First-principles data

[r²SCAN] Ca3MgAu6Ge4 (space group Imm2): volume-normalized absorption cross section of a small nanosphere in water (400–700 nm) = 13 μm²/μm³, volume-normalized absorption cross section of a small nanosphere in water (700–1350 nm) = 5.4 μm²/μm³